Computed values

According to SevenNet-0 (machine-learned potential), AlFeCo$_7$Ta$_3$ (P3m1, #156) has a cell volume of 150.5 Å³, a number of atoms in the cell of 12 and a volume per atom of 12.54 Å³.

According to PBEsol, lithium aluminum disulfide (R3m, #160) has a cell volume (hexagonal axes, Z = 3) of 206.2 Å³ and a volume per atom of 17.18 Å³.

According to SG4, AuPtCaSr (F-43m, #216) has a cell volume (Z = 4) of 374.2 Å³ and a volume per atom of 23.39 Å³.

According to HISS+SOC, Co$_3$PtRu$_2$Ta$_2$ (C2/m, #12) has a cell volume of 214.7 Å³ and a number of atoms in the cell of 16.

According to r2SCAN, Zn$_5$PtPd$_6$ (Immm, #71) has a cell volume (24 atoms) of 340.3 Å³.

At the PBEsol level, ZnIr (P-6m2, #187) shows a cell volume of 27.34 Å³, a number of atoms in the cell of 2 and a volume per atom of 13.67 Å³.

At the r2SCAN level, ZnSc$_2$Mg (P4mm, #99) shows a cell volume of 84.25 Å³ and a number of atoms in the cell of 4.

According to PBEsol, Pb$_3$La$_5$Cl (P6$_3$/mcm, #193) has a cell volume (18 atoms) of 546.1 Å³.

According to GFN1-xTB (tight binding), bismuth triselenide (Pnma, #62) has a cell volume of 503.0 Å³ and a number of formula units Z of 4.

According to r2SCAN+rVV10, Nd$_4$Te$_3$ (I-43d, #220) has a cell volume of 826.6 Å³ and a number of formula units Z of 4.

At the rev-vdW-DF2 level, TiTaB2 (Amm2) shows a cell volume of 86.80 Å³ and a number of formula units Z of 2.

According to r2SCAN, NiMo$_3$Zr$_2$ (R-3m, #166) has a cell volume (hexagonal axes) of 308.3 Å³ and a number of formula units Z of 3.

At the PET-OMAD-S+D3(BJ) (machine-learned potential) level, GaIn$_3$Te$_4$ (Cm, #8) shows a cell volume of 503.5 Å³ and a number of atoms in the cell of 16.

According to HISS, FeSbTe (Pnma, #62) (remark: not the ground state; doubtful: it relaxed to a cell whose proportions differ from the given one's by over 8%) has a cell volume of 360.9 Å³, a number of formula units Z of 4 and a volume per atom of 30.08 Å³.

At the r2SCAN+rVV10 level, CdOsSc$_2$ (P4/mmm, #123) shows a cell volume (Z = 1) of 75.84 Å³.

According to r2SCAN, Ir$_3$HfMg$_2$ (Cmmm, #65) has a cell volume of 373.7 Å³ and a number of atoms in the cell of 24.

According to r2SCAN+U, NiAg$_2$TeO$_5$ (C2/m, #12) has a cell volume (36 atoms) of 499.7 Å³.

At the PET-OMat-S (machine-learned potential) level, InY2Pd3 (P4/mmm) shows a cell volume of 122.9 Å³, a number of formula units Z of 1 and a volume per atom of 20.48 Å³.

At the rVV10 level, Bi2Hg3S2Cl8 (C2/m) shows a cell volume of 822.0 Å³ and a number of atoms in the cell of 30.

According to PBEsol, barium hexafluoroiridate(IV) (R-3m, #166) has a cell volume (hexagonal axes) of 349.1 Å³ and a number of atoms in the cell of 24.

At the r2SCAN level, terbium orthophosphate (P2$_1$/c, #14) shows a cell volume of 273.8 Å³, a number of atoms in the cell of 24 and a volume per atom of 11.41 Å³.

At the r2SCAN level, Y$_2$Mg (P4/mmm, #123) shows a cell volume of 178.6 Å³, a number of atoms in the cell of 6 and a volume per atom of 29.76 Å³.

According to r2SCAN, PdFe$_5$Pt$_2$ (I4/mmm, #139) has a cell volume of 215.9 Å³, a number of formula units Z of 2 and a volume per atom of 13.50 Å³.

At the MS2 level, Al$_4$RhLaSi$_2$ (P4/mmm, #123) shows a cell volume of 143.2 Å³, a number of formula units Z of 1 and a volume per atom of 17.91 Å³.

According to r2SCAN, NbW$_3$ (Cmcm, #63) has a cell volume (16 atoms) of 261.4 Å³.

At the r2SCAN+rVV10 level, TaAgCs$_2$Te$_4$ (Fddd, #70) shows a cell volume of 2577 Å³ and a number of formula units Z of 8.

According to r2SCAN+rVV10, Ni$_5$Mn$_4$ (I4/mmm, #139) (remark: not the ground state) has a cell volume of 216.5 Å³ and a number of atoms in the cell of 18.

According to r2SCAN+D3(BJ)-ATM, MgCu2SiSe4 (Pmn21) has a cell volume (16 atoms) of 346.8 Å³.

According to r2SCAN, Ni6SiB2 (Immm) has a cell volume (Z = 4) of 336.6 Å³ and a volume per atom of 9.350 Å³.

At the PBEsol level, InGa3P3Bi (R3m) shows a cell volume (hexagonal axes, 24 atoms) of 568.8 Å³ and a volume per atom of 23.70 Å³.

According to PET-OMat-S (machine-learned potential), AuSn2Bi (C2/m) has a cell volume of 220.6 Å³ and a number of formula units Z of 2.

At the r2SCAN+U+rVV10 level, V$_2$BrCl$_7$ (Pm, #6) shows a cell volume of 238.0 Å³, a number of atoms in the cell of 10 and a volume per atom of 23.80 Å³.